When orthorhombic Gd3NSe3 (Pnma) is calculated with r²SCAN+rVV10, the cell volume V is 657.7 Å³, the number of formula units Z is 4 and the volume per atom is 23.49 Å³.

We ran DFT (r2SCAN) on cubic ScCu2Zn (Pm-3m) and found that its volume of the unit cell is 234.9 Å³ and its number of atoms in the cell is 16.

We ran DFT-PBEsol on CaLa2YRu (P4/mmm) and found that its unit-cell volume (Z = 1) is 166.3 Å³ and its volume per atom is 33.26 Å³.

We ran DFT (r2SCAN) on monoclinic Li2HfO3 (C2/m) and found that its cell volume V (24 atoms) is 243.1 Å³ and its volume per atom is 10.13 Å³.

When BaSrAgB2S6 (Cm) is calculated with WC, the conventional cell volume is 475.1 Å³ and the number of atoms in the cell is 22.

When monoclinic MoW6 (C2/m) is calculated with EAM (force field), the unit cell volume is 222.1 Å³ and the number of atoms in the cell is 14.

When Zr3CuAl3Sn2 (P-62m) is calculated with PET-MAD-S 1.6 (machine-learned potential), the unit-cell volume (Z = 1) is 172.4 Å³ and the volume per atom is 19.15 Å³.

We ran DFT-PBEsol on tetragonal Rh2ZnNiBi8 (I4/mmm) and found that its volume of the unit cell is 597.2 Å³ and its number of atoms in the cell is 24.

When orthorhombic MgV2O5 (Cmcm) is calculated with SevenNet-l3i5 (machine-learned potential), the conventional cell volume (32 atoms) is 424.2 Å³.

When trigonal ordered Ga0.5Al0.5Sb (P3m1) is calculated with DFT (r2SCAN), the volume of the unit cell is 116.9 Å³ and the number of atoms in the cell is 4.

When tetragonal ordered Ba0.5Sr0.5Hf0.5Zr0.5O3 (P4/nmm) is calculated with SevenNet-l3i5 (machine-learned potential), the unit cell volume is 296.3 Å³ and the number of atoms in the cell is 20.

When rhombohedral In4GaP3As2 (R3m) is calculated with DFT (r2SCAN), the volume of the conventional unit cell (hexagonal axes) is 771.6 Å³ and the number of formula units Z is 3.

We ran SevenNet-l3i5 (machine-learned potential) on TaNbSbO7F (Amm2) and found that its unit cell volume is 273.6 Å³ and its number of atoms in the cell is 22.

We ran r²SCAN+SOC on Sc4BBi2 (I4/mmm) and found that its cell volume is 320.0 Å³ and its number of formula units Z is 2.

When tetragonal Mn2Ni4AlSn (P4/mmm) is calculated with DFT (r2SCAN), the unit cell volume is 102.7 Å³ and the number of formula units Z is 1.

When fluorite-type CoSi2 (Fm-3m) is calculated with SevenNet-0 (machine-learned potential), the unit-cell volume (Z = 4) is 154.2 Å³.

We ran HSEsol on antiperovskite Co3ZnC (remark: doubtful) and found that its volume of the conventional unit cell (Z = 1) is 50.55 Å³.

When hexagonal KBaBi (P6_3/mmc) is calculated with DFT-PBEsol, the cell volume V (6 atoms) is 235.6 Å³.

We ran rev-vdW-DF2 on TlBiMo2O6 (Pmm2) and found that its unit cell volume is 131.4 Å³, its number of formula units Z is 1 and its volume per atom is 13.14 Å³.

When monoclinic MgZnO2 (Cm) is calculated with SevenNet-l3i5 (machine-learned potential), the unit cell volume is 296.0 Å³ and the number of formula units Z is 6.

When monoclinic InSiI5 (P2_1/m) is calculated with DFT (r2SCAN), the volume of the unit cell is 618.2 Å³ and the number of formula units Z is 2.

We ran DFT (LDA) on tetragonal AgCuZnSnTe4 (I-4) and found that its volume of the unit cell (16 atoms) is 464.9 Å³ and its volume per atom is 29.06 Å³.

We ran rVV10 on orthorhombic HfGeNb2O8 (Pmm2) and found that its unit cell volume (12 atoms) is 136.4 Å³ and its volume per atom is 11.36 Å³.

When monoclinic CuPS3 (C2/m) is calculated with DFT (r2SCAN), the unit cell volume (Z = 4) is 429.4 Å³ and the volume per atom is 21.47 Å³.

We ran r²SCAN+rVV10 on trigonal Li3LaBi2 (P-3m1) and found that its conventional cell volume is 145.4 Å³ and its number of formula units Z is 1.

We ran B1WC on tetragonal SrS3 (P-42_1m) and found that its cell volume (Z = 2) is 171.1 Å³.

We ran DFT-PBEsol on hexagonal RbKNaP (P6_3mc) and found that its conventional cell volume (8 atoms) is 251.3 Å³.

When orthorhombic Hf3Co6B3Si2Ge (Fmm2) is calculated with r²SCAN+rVV10+SOC, the unit cell volume (60 atoms) is 694.5 Å³.

We ran DFT-PBE on tetragonal LaCu2Si2 (I4/mmm) and found that its unit cell volume (10 atoms) is 172.4 Å³ and its volume per atom is 17.24 Å³.

When orthorhombic ordered Si3Sn0.5Ge1.5C (Fmm2) is calculated with hybrid DFT (HSE06), the conventional cell volume is 890.0 Å³, the number of atoms in the cell is 48 and the volume per atom is 18.54 Å³.

We ran DFT (r2SCAN) on orthorhombic Pr2MgIr2 (Immm) and found that its volume of the unit cell (Z = 2) is 226.8 Å³ and its volume per atom is 22.68 Å³.

We ran PET-MAD-S 1.6 (machine-learned potential) on MgBe2Se3 (Cc) and found that its volume of the unit cell is 477.6 Å³, its number of atoms in the cell is 24 and its volume per atom is 19.90 Å³.